| crystal | space group | theory | result |
|---|---|---|---|
| Ti2Sn | P-62m | r2SCANh | conventional cell volume 171.0 Å³; number of atoms in the cell 9; volume per atom 19.00 Å³ |
| B20 MnGe | - | DFT (r2SCAN) | conventional cell volume (8 atoms) 114.9 Å³ |
| Hf3ZrN2 | Amm2 | hybrid DFT (HSE06) | conventional cell volume (12 atoms) 186.2 Å³ |
| CsRbAl2S4 | C2 | PET-OMAD-S (machine-learned potential) | conventional cell volume (16 atoms) 463.6 Å³ |
| SnSSe | Cm | PET-OMAD-S+D3(BJ) (machine-learned potential) | conventional cell volume (18 atoms) 402.7 Å³; volume per atom 22.37 Å³ |
| MgBeSn2P2As2 | P1 | hybrid DFT (HSE06) | conventional cell volume 186.8 Å³; number of atoms in the cell 8; volume per atom 23.35 Å³ |
| Na2InSbI5Br | P1 | DFT (LDA) | conventional cell volume 352.4 Å³; number of formula units Z 1 |
| Y5Ni2Bi | I4/mcm | DFT (r2SCAN) | conventional cell volume 801.0 Å³; number of formula units Z 4; volume per atom 25.03 Å³ |
| SnPb5Te6 | P-31m | r2SCAN+rVV10 | conventional cell volume (12 atoms) 412.0 Å³ |
| Be2CdZnO4 | P3m1 | MACE-MPA-0 (machine-learned potential) | conventional cell volume 84.06 Å³; number of atoms in the cell 8 |
| Al4Bi2SeS | I-4m2 | DFT (PBEsol) | conventional cell volume 350.6 Å³; number of formula units Z 2; volume per atom 21.91 Å³ |
| B5N3P2 | R3m | PET-MAD-S 1.6 (machine-learned potential) | conventional cell volume (hexagonal axes, 30 atoms) 243.1 Å³ |
| InGaN2 | I-42d | DFT (PBEsol) | conventional cell volume (16 atoms) 211.9 Å³ |
| TiNbSiGe | Pmm2 | AM05 | conventional cell volume (4 atoms) 62.12 Å³; volume per atom 15.53 Å³ |
| CuAlGe2P4 | I-4 | DFT (r2SCAN) | conventional cell volume 310.6 Å³; number of atoms in the cell 16 |
| GaAlNP | P3m1 | SevenNet-l3i5 (machine-learned potential) | conventional cell volume 60.39 Å³; number of formula units Z 1 |
| fcc Ir | Fm-3m | PET-OMat-S (machine-learned potential) | conventional cell volume (4 atoms) 58.06 Å³ |
| α-cristobalite SiO2 | - | revPBE | conventional cell volume (12 atoms) 189.2 Å³; volume per atom 15.77 Å³ |
| Ba7Ca16GeBr48 | P31m | r2SCAN0 | conventional cell volume 2609 Å³; number of atoms in the cell 72; volume per atom 36.23 Å³ |
| V3AuN | Pm-3m | DFT (r2SCAN) | conventional cell volume 63.70 Å³; number of formula units Z 1 |
| ZrGeSiO6 | P2 | DFT (PBE) | conventional cell volume 167.4 Å³; number of formula units Z 1 |
| BaSrCuO2Se | I4/mmm | hybrid DFT (HSE06) | conventional cell volume 455.6 Å³; number of atoms in the cell 24; volume per atom 18.98 Å³ |
| BaTe2O6 | Cmcm | r2SCAN+U | conventional cell volume 530.6 Å³; number of atoms in the cell 36 |
| Mn2InTiTe5 | P3 | r2SCAN+rVV10 | conventional cell volume (72 atoms) 2256 Å³ |
| cubic SrF2 | Fm-3m | RPBE | conventional cell volume (12 atoms) 213.8 Å³ |
| cubic perovskite BaNbO3 | - | DFT (r2SCAN) | conventional cell volume (Z = 1) 68.92 Å³; volume per atom 13.78 Å³ |
| Hf2CTe | P6_3/mmc | DFT (r2SCAN) | conventional cell volume (8 atoms) 139.9 Å³; volume per atom 17.48 Å³ |
| CaCd2SSe2 | Imm2 | BEEF-vdW | conventional cell volume 371.7 Å³; number of formula units Z 2 |
| AlIn3N4 | Amm2 | DFT (PBEsol) | conventional cell volume 235.5 Å³; number of atoms in the cell 16 |
| Ta2Si | I4/mcm | DFT (PBE) | conventional cell volume 195.0 Å³; number of formula units Z 4 |
| B5N3Sb2 | Imm2 | DFT (PBEsol) | conventional cell volume 213.1 Å³; number of atoms in the cell 20; volume per atom 10.66 Å³ |
| SrBa3S4 | P4/mmm | DFT (r2SCAN) | conventional cell volume 254.8 Å³; number of formula units Z 1 |